Calculated properties

Calculations on BiAlSiS [P3m1, #156] with DFT (LDA) yield an atomic volume of 25 A^3/atom. With DFT-PBEsol, we obtain for ZrTa2W8 [C2/m] an atomic volume of 16 A^3/atom. With DFT-r2SCAN, we obtain for Zr2Hf6C4N [C2/m, #12] an atomic volume of 15 A^3/atom. Calculations on V3NbTa2 [R-3m, #166] with DFT-PBEsol yield an atomic volume of 15 A^3/atom.